First-principles data

trigonal Sc4Al2CN [P-3m1] by r²SCAN => unit cell volume (Z = 1) 134.7 Å³